Calculated properties

Calculations on Mo3Zn [Pm-3n] with DFT-LDA (remark: doubtful: the average over energy may be far from the value at the Fermi level itself, and can even change the other way) yield a near-Fermi-level density of states (DOS, window half-width ≈ 0.2 eV) of 0.659 states/eV per atom.

With DFT-LDA, we obtain for Cu3Au-type Pt3Zr a near-Fermi-level density of states (DOS, window half-width ≈ 0.2 eV) of 0.162 states/eV per atom and a Fermi velocity averaged over the Fermi surface of 3.842 10⁵ m/s.

With r2SCAN+rVV10, we obtain for the (010) surface of GaNi2S3 [Cc] (10.8 Å thick layer) a near-Fermi-level density of states (DOS, window half-width ≈ 0.2 eV) of 0.698 states/eV per atom.

With AM05, we obtain for InNbTa [I4mm] a near-Fermi-level density of states (DOS, window half-width ≈ 0.2 eV) of 0.748 states/eV per atom and a Fermi velocity averaged over the Fermi surface of 3.671 10⁵ m/s.

With HSE, we obtain for CuIr6Fe [P4/mmm] (lattice fixed to that of FePt6Cu) a near-Fermi-level density of states (DOS, window half-width ≈ 0.2 eV) of 0.672 states/eV per atom, a spin polarization near EF of -32.17 % and a max. atomic spin moment ms of 3.692 Bohr magnetons.

Calculations on WV [Amm2] with HSEsol (remark: doubtful) yield a near-Fermi-level density of states (DOS, window half-width ≈ 0.2 eV) of 0.875 states/eV per atom.

With GGA-PBEsol, we obtain for Ga2NP [R3m] (+2% uniaxial strain along [1-100]) a near-Fermi-level density of states (DOS, window half-width ≈ 0.2 eV) of 0.075 states/eV per atom, an isotropically averaged Drude plasma energy of 1.649 eV, an orientationally averaged ρλ figure of merit of 89.91 10⁻¹⁶ Ω m², a strain energy of 2.499 meV/atom and an applied uniaxial stress (σ > 0 for tension) of 2.682 GPa.

Calculations on diiron silicide (Fe2Si) [P-3m1] with TM yield a near-Fermi-level density of states (DOS, window half-width ≈ 0.2 eV) of 0.445 states/eV per atom, a spin polarization near EF of 84.05 % and a max. atomic spin moment ms of 2.578 Bohr magnetons.

With r²SCAN, we obtain for Cu2ZnPbSe4 [I-4] a near-Fermi-level density of states (DOS, window half-width ≈ 0.2 eV) of 0.269 states/eV per atom.

Calculations on platinum monoboride (PtB) [P-3m1] with HSE yield a near-Fermi-level density of states (DOS, window half-width ≈ 0.2 eV) of 0.075 states/eV per atom.

Calculations on LaSi2 [I41/amd] (on the lattice of CmSi2) with HISS yield a near-Fermi-level density of states (DOS, window half-width ≈ 0.2 eV) of 0.407 states/eV per atom.

Calculations on SnCu3 [P6_3/mmc] with r²SCAN (remark: doubtful) yield a near-Fermi-level density of states (DOS, window half-width ≈ 0.2 eV) of 0.268 states/eV per atom.

Calculations on Al5Ge [Cmmm] with GGA-PBEsol yield a near-Fermi-level density of states (DOS, window half-width ≈ 0.2 eV) of 0.410 states/eV per atom, an isotropically averaged Drude plasma energy of 11.05 eV and an orientationally averaged ρλ figure of merit of 5.702 10⁻¹⁶ Ω m².

Calculations on CuLi8 [I4/mmm] (biaxial ε∥ = +2%, (100) plane) with DFT-LDA yield a near-Fermi-level density of states (DOS, window half-width ≈ 0.2 eV) of 0.474 states/eV per atom.

With GGA-PBEsol, we obtain for Ru2MoNb3 [Cmmm] a near-Fermi-level density of states (DOS, window half-width ≈ 0.2 eV) of 0.756 states/eV per atom.

Calculations on Hf3Ge2 [P4/mbm] (at 5 GPa) with HSE03 yield a near-Fermi-level density of states (DOS, window half-width ≈ 0.2 eV) of 0.536 states/eV per atom.

With HISS, we obtain for CdRh2In [Fm-3m] a near-Fermi-level density of states (DOS, window half-width ≈ 0.2 eV) of 0.271 states/eV per atom and a Fermi velocity averaged over the Fermi surface of 8.253 10⁵ m/s.

With r²SCAN, we obtain for NiPd2V [P4/mmm] a near-Fermi-level density of states (DOS, window half-width ≈ 0.2 eV) of 1.222 states/eV per atom and a Fermi velocity averaged over the Fermi surface of 3.184 10⁵ m/s.

Calculations on infinite-layer SrCuO2 [P4/mmm] with HSE12s yield a near-Fermi-level density of states (DOS, window half-width ≈ 0.2 eV) of 0.139 states/eV per atom.

With BLYP, we obtain for a (001)-oriented film of Sc2Ti2CBi2 (ca. 15 Å thick, in the ordered crystal's own setting, outermost Sc sites occupied by La) a near-Fermi-level density of states (DOS, window half-width ≈ 0.2 eV) of 0.763 states/eV per atom.

Calculations on TiBaH4 [R-3m] with rMS-RPBEl yield a near-Fermi-level density of states (DOS, window half-width ≈ 0.2 eV) of 0.450 states/eV per atom.

Calculations on PbSi3Ge4 [R3m] with GGA-PBEsol yield a near-Fermi-level density of states (DOS, window half-width ≈ 0.2 eV) of 0.159 states/eV per atom.

With GGA-PBEsol, we obtain for ZnNiY2 [P4/mmm] a near-Fermi-level density of states (DOS, window half-width ≈ 0.2 eV) of 0.634 states/eV per atom, a polycrystalline shear modulus in the Voigt-Reuss-Hill approximation of 36.05 GPa, a Hill Young's modulus EH of 93.87 GPa, an elastic stiffness c11 of 130.9 GPa, an elastic stiffness c12 of 55.69 GPa and an elastic stiffness c13 of 55.43 GPa.

Calculations on InZr2Hf [P4/mmm] with r²SCAN yield a near-Fermi-level density of states (DOS, window half-width ≈ 0.2 eV) of 0.795 states/eV per atom, a polycrystalline shear modulus in the Voigt-Reuss-Hill approximation of 58.46 GPa, a Hill Young's modulus EH of 147.7 GPa, an elastic stiffness c11 of 153.5 GPa, an elastic stiffness c12 of 75.81 GPa and an elastic stiffness c13 of 80.52 GPa.